Simulation summary

Q: What does PBEsol give for Lu4PN3 [Pm-3m]?
A: The unit cell volume (Z = 1) is 118.8 Å³.